Within HSE06, $\mathrm{K_{i}}$ in non-crystalline AlN (arithmetic mean over sites) (remark: this method missed its lab check in oxides; a learned potential made the glass; only 1 of 6 sites gave a value) is found to have a vertical level above valence band (charge 0 to +1) of 1.99 eV and a vertical level below conduction band (charge 0 to +1) of 1.73 eV.